First-principles data

formula	space group	system	theory	remark	result
Fm-3m Rb2PbCl6(110) on F-43m CdSe(110)	-	-	r²SCAN+rVV10 with HSE06 band edges	-	hole barrier from Rb₂PbCl₆ into CdSe -2.10 eV; electron barrier from CdSe into Rb₂PbCl₆ -1.22 eV
α-calcium borohydride	Fddd	-	DFT-r2SCAN	has imaginary modes	ε_inf 2.64; ε_ionic 2.93; real part of the refractive index 1.63; birefringence 0.040; reflectivity below the band gap 0.057; α_el 8.81 Å³ per formula unit
Ag2 Al1 F6 Na1	R3̄	-	PET-MAD-S 1.6+D3(BJ) (machine-learned potential)	-	wavenumber of the lowest-lying optical phonon at the Brillouin zone centre (negative if imaginary) -26.17 1/cm
C₁₀H₆O₂	P1̄	at 0.5 GPa	r²SCAN+D3(BJ)	-	direction-averaged hole mass m_h (harmonic mean) 1.495 mₑ
F6 K3 Rb2 Tl1	C2/m	-	r²SCAN shifted to the HSE06 gap	-	E_onset (direct absorption, α = 1/μm) 5.31 eV; calculated absorption onset relative to the band gap 0.01 eV; E_onset (direct absorption, α = 10/μm) 5.31 eV; direct contribution to the absorption coefficient at 589 nm 0.00 per μm; η_max of an ideal 0.5 μm thick solar cell (direct transitions only) 0.0 %
LiBF₄ (lithium tetrafluoroborate)	P3₁21	CB electrons	HSE06 + SOC	-	peak thermoelectric power factor per relaxation time at 300 K 3.5 ×10¹⁰ W/(m K² s); peak thermoelectric power factor per relaxation time at 600 K 10 ×10¹⁰ W/(m K² s); peak thermoelectric power factor per relaxation time at 900 K 18 ×10¹⁰ W/(m K² s)
(011) Cu1 Ge6 Y2 surface	Amm2	a half-occupied layer of Ge termination above Y, Ge and Ge	DFT-r2SCAN	-	E_vac − E_F 3.76 eV
Eu1 Hg1 Pt4	F4̄3m	-	DFT-r2SCAN	-	formation enthalpy -0.69 eV/atom
Ag3 Nb1 S4	P4̄3m	Ag on the Nb site, in the growth that favours it most	r²SCAN+rVV10 with HSE06 band edges	further charges may be stable	formation energy with the Fermi level at midgap 2.59 eV
Sr6Nb7O21	R-3	-	r²SCAN+rVV10	-	lowest of the three principal plasma energies 3.80 eV; ratio of the two largest principal plasma energies (smaller/larger) 1; solar absorptivity of a planar surface 41 %; daylight transmittance at a film thickness of 10 nm 98 %; negative of the ratio of the real to the imaginary part of the permittivity at 633 nm 2.07; R at 633 nm 64 %
Ba3 Mg1 O9 U2	P3̄m1	-	r²SCAN+U	has imaginary modes; without LO-TO splitting	highest phonon wavenumber at q = 0 (without LO–TO splitting) 768 1/cm
Al7 Ca2 Gd4 N1 O23 Si3	C2	site: Gd1	r²SCAN+U ΔSCF	-	Stokes shift ΔS for Ce³⁺ ions 0.39 eV
Cl5 Cs1 Hg2	P2₁/m	-	r²SCAN+rVV10	-	n(Cs 5p) per atom summed over filled states 6.0; cesium 5p band centre (filled states only, valence band top at zero) -5.99 eV; n(Hg 5d) per atom summed over filled states 9.9; mercury 5d band centre (filled states only, valence band top at zero) -5.35 eV; n(Cl 3p) per atom summed over filled states 5.6; chlorine 3p band centre (filled states only, valence band top at zero) -1.49 eV
Co1 Fe1 Ir2	P4mm	-	DFT-r2SCAN	-	energy above the lowest-energy combination of other phases 86 meV per atom; total DOS at the Fermi energy 0.68 per eV per atom
SeO₃ (selenium trioxide)	P4̄2₁c	-	TASK	-	electron effective mass m* 0.91 mₑ
ordered GaSb₀.₁₂₅As₀.₈₇₅	F4̄3m	substitutional Cr impurity at the Ga site, site 16e at 0.13 0.13 0.13, in the growth that favours it most	r²SCAN with HSE06 band edges	-	formation energy with the Fermi level at midgap 1.19 eV
ramsdellite titanium dioxide	-	holes in the valence band	HSE06 + SOC	-	S at carrier concentration 1e+18 cm⁻³ and T = 300 K 625 μV K⁻¹; S at carrier concentration 1e+19 cm⁻³ and T = 300 K 428 μV K⁻¹; S at carrier concentration 1e+20 cm⁻³ and T = 300 K 234 μV K⁻¹; S at carrier concentration 1e+21 cm⁻³ and T = 300 K 88 μV K⁻¹
Cs4 Hg2 Pb1 Sn1	Amm2	-	DFT-r2SCAN	-	hole eff. mass (b direction) 0.62 mₑ; hole eff. mass (c direction) 2.1 mₑ; hole effective mass along a 2.3 mₑ
Al2 B1 Ru2 Sr1	P4/mmm	-	DFT-r2SCAN	-	real part of the dielectric constant at a wavelength of 633 nm 4.3; imaginary part of the dielectric function at 633 nm 10
Co3 Ni1 Si4 Zr2	C222	-	DFT-PBEsol	-	D_calc 6.668 g cm⁻³; mean nearest-neighbour (NN) spacing 2.349 Å; a-axis lattice constant 5.240 Å; cell parameter along the b axis 9.620 Å; lattice parameter c 5.240 Å; average of the 16 shortest interatomic distances from the Zr site 2.952 Å
Cu5 Na1 S8 V2	P4̄2m	-	DFT-r2SCAN	-	cell volume per atom 22.0 Å³ per atom
Ho3 Rh9 Si2 Sn3	P6̄2m	-	DFT-r2SCAN	-	resistivity temperature coefficient α at 300 K 0.35 % per K; electrical resistivity at 77 K 7.1 μΩ-cm; lowest 8 nm nanowire resistivity among the three axes at 300 K 27 μΩ-cm; current-weighted carrier mean free path ℓ (300 K) 17 nm; Drude scattering time τ at 300 K 24 fs; electronic thermal conductivity from the Wiedemann–Franz law at 300 K 20 W/(m·K)
NbAs (niobium arsenide)	I4₁md	-	HSE06 + SOC	-	intrinsic Seebeck coefficient at 300 K -1 μV K⁻¹; intrinsic Seebeck coefficient at 600 K -1 μV K⁻¹; intrinsic Seebeck coefficient at 900 K -4 μV K⁻¹
Cu2 Hg1 Se2 Si1 Te2	Fmm2	-	DFT-PBEsol	-	calculated electronic band gap 0.00 eV